| Formula | Symmetry | Method | Wavelength of the reflectance dip [nm] | Reflectance R(λ_dip) [%] |
|---|---|---|---|---|
| YRhZn11 | C2/m, no. 12 | r2SCAN | 430 | 54 |
| Nb2MoMn | Fm-3m, no. 225 | r2SCAN | 660 | 55 |
| SrY(BO3)2 | R-3, no. 148 | r2SCAN | 540 | 2 |
| D03 TbMg3 | - | r2SCAN | 440 | 48 |
| Cs2CaInSb2 | Ibam, no. 72 | r²SCAN+rVV10 | 520 | 29 |
| Sc5O7 | C2/m, no. 12 | r2SCAN | 580 | 5 |
| AgCu2SbS4 | I-42m, no. 121 | r2SCAN | 500 | 23 |
| Au2In2Ga | P2_1/m, no. 11 | r2SCAN | 600 | 69 |
| Ba2Au6ZnGa | R-3m, no. 166 | r2SCAN | 570 | 52 |
| Ag5Zn3 | P4/mmm, no. 123 | r2SCAN | 420 | 55 |
| MoBe12 | I4/mmm, no. 139 | r2SCAN | 520 | 36 |
| Sc2RhZn16 | R3m | r2SCAN | 500 | 53 |
| SrHg2In2 | I4/mmm | r2SCAN | 410 | 58 |
| La4Ni3Bi8 | P-4m2, no. 115 | r²SCAN+rVV10 | 490 | 40 |
| TaNi2Zn | Fm-3m, no. 225 | r2SCAN | 740 | 37 |
| Sc3FeCo2 | P4/mmm, no. 123 | r2SCAN | 620 | 42 |
| Hf2Pd3 | Cmcm, no. 63 | r2SCAN | 480 | 33 |
| Ca2NiRhSn2 | Pmc21 | r2SCAN | 560 | 41 |
| Th2CuAuAl6 | P4mm, no. 99 | r2SCAN | 540 | 55 |
| La3PTe2 | C2/m, no. 12 | r²SCAN+rVV10 | 720 | 10 |
| HfTaC | P3m1 | r2SCAN | 440 | 40 |